When Cu6AuZn5 (Immm, no. 71) is calculated with DFT-r2SCAN, the elastic modulus c11 is 200 GPa, the elastic modulus c12 is 138 GPa, the elastic modulus c13 is 83.1 GPa, the elastic modulus c22 is 143 GPa, the elastic modulus c23 is 136 GPa and the elastic modulus c33 is 199 GPa.
When Li2PbHfF8 (I-4) is calculated with DFT-r2SCAN, the valence-band separation Ev1 − Ev2 is 1.29 eV.
We ran DFT-r2SCAN on vanadium diphosphide (C2/m, no. 12) and found that its shear modulus of elasticity is 130 GPa and its elastic modulus is 308 GPa.
When Y3ZnN (Pnma) is calculated with DFT-r2SCAN, the enthalpy of formation is -0.98 eV/atom.
We ran DFT-HSE06 on K2InTiCl6 (P-1, no. 2) and found that its calculated direct gap Eg^dir is 2.70 eV.
When La3InBr3 (Pm-3m, no. 221) is calculated with r²SCAN+rVV10, the enthalpy of formation is -1.54 eV/atom.
We ran DFT-r2SCAN on CoNi2 (P-3m1, no. 164) and found that its maximum local magnetic moment is 1.99 μ_B, its magnetic polarization J is 1.21 T, its absolute spin polarisation at the Fermi level is 72 % and its FM stabilisation energy against the most favourable competing order is 29 meV per magnetic atom.
We ran DFT-r2SCAN on Mg6CdZnO8 (P4/mmm, no. 123) and found that its avg. Bader vol. (Mg) is 4.7 Å³, its avg. Bader vol. (Cd) is 12.1 Å³, its avg. Bader vol. (Zn) is 8.4 Å³ and its avg. Bader vol. (O) is 13.9 Å³.
When a (331)-oriented rock-salt mercury(II) oxide surface (Fm-3m, no. 225) is calculated with r²SCAN+rVV10 (remark: perhaps lowered by a distortion), the γ_surf is 0.52 J/m2.
We ran DFT-r2SCAN on ZrPd15Bi4 (P4/mmm, no. 123) and found that its reflectivity (450 nm) is 60 %, its reflectivity (550 nm) is 63 %, its reflectivity (633 nm) is 64 % and its reflectivity (650 nm) is 64 %.
When pentacopper silicide (R32, no. 155) is calculated with DFT-PBEsol, the ρ0 × λ (∥ c) is 10.83 10⁻¹⁶ Ω m².
We ran DFT-r2SCAN on TaRhAuZn (P4mm) and found that its Ta 5d orbital occupancy per atom is 4.0, its barycentre of the filled part of the Ta 5d band referenced to the Fermi energy is -2.61 eV, its Rh 4d orbital occupancy per atom is 8.4, its barycentre of the filled part of the Rh 4d band referenced to the Fermi energy is -2.93 eV, its Au 5d orbital occupancy per atom is 9.6 and its barycentre of the filled part of the Au 5d band referenced to the Fermi energy is -5.36 eV.